{"compound": "Th3P4-type Th3Sb4", "method": "r2SCAN+rVV10", "principal EFG component Vzz at the Th site [×10²¹ V/m²]": 1.94, "electric field gradient asymmetry η at the thorium nucleus": 0.00, "abs(CQ) for Th [MHz]": 146, "highest nuclear quadrupole resonance frequency of thorium [MHz]": 43.7, "principal EFG component Vzz at the Sb site [×10²¹ V/m²]": -3.06, "electric field gradient asymmetry η at the antimony nucleus": 0.00}
{"compound": "Nd3Au3Bi4", "space_group": "I-43d", "system": "(100) surface, ending in NdAu over 2 Bi and, on the other side, ending in 2 Bi over Nd2Au2", "method": "r2SCAN+rVV10", "mean surface energy γ [J/m^2]": 1.17, "tensile surface stress averaged over both faces and all in-plane directions [N/m]": 0.5}